Simulation summary

compound; space group; case; method; result
rhombohedral La8Sb4AsTe3; No. 166; -; r2SCAN+rVV10; volume per atom 33.7 Å³ per atom
film of triclinic HfZrO4(110) [baddeleyite (110)] on Mg2V2O7(001); -; -; r2SCAN+rVV10; "W_sep 1.46 J/m^2; smallest cross-interface atomic separation 1.97 angstrom; interface dipole Δ 0.14 eV"
tetragonal Ba4In2Te2Se5; No. 127; T = 300 K; r2SCAN+rVV10; "intragranular κ_lat along the a axis (grain size 100 nm) 0.81 W m⁻¹ K⁻¹; b-axis κph within one 100 nm crystallite 0.81 W m⁻¹ K⁻¹; κL along c in a single 100 nm grain 0.75 W m⁻¹ K⁻¹"
CaNi4B4; P42/n; -; r2SCAN meta-GGA; E_f -0.35 eV/atom